PrPS (Pnma), at 600 K
functional: DFT-r2SCAN
third- to second-order force ratio F_3/F_2 in percent at classical thermal displacements: 24
percentage contribution of four-phonon processes to the scattering of heat-carrying phonons: 8
percentage of lattice thermal conductivity from wave-like tunnelling: 8

ScO2 (#12), calculated at 600 K
functional: DFT-r2SCAN
third- to second-order force ratio F_3/F_2 in percent at classical thermal displacements: 23
percentage contribution of four-phonon processes to the scattering of heat-carrying phonons: 8
percentage of lattice thermal conductivity from wave-like tunnelling: 4